Crystal; Symmetry; Functional; Result
rhombohedral Ba6GaN; No. 148; r²SCAN; "cohesive energy of the solid 2.73 eV/atom; mass per unit volume 4.11 g/cm3"
orthorhombic lead(IV) sulfide (PbS2); No. 58; AFQMC; cohesive energy of the solid 3.414 eV/atom
cubic Al2Ba3Pd6; No. 229; r²SCAN; "cohesive energy of the solid 4.06 eV/atom; mass per unit volume 7.40 g/cm3"